CaMg₂Ni (Cmcm) was studied in DFT (r2SCAN), where its ρλ along the worst axis equals 17.4 ×10⁻¹⁶ Ω m².